IrMgNbRu (space group F4̄3m) by r²SCAN -> states at Fermi level with spin-orbit coupling 0.002 per eV per atom, cohesive energy with spin-orbit coupling 5.67 eV/atom
Zr2Pt9Sb (space group P4/mmm) by r²SCAN -> states at Fermi level with spin-orbit coupling 0.31 per eV per atom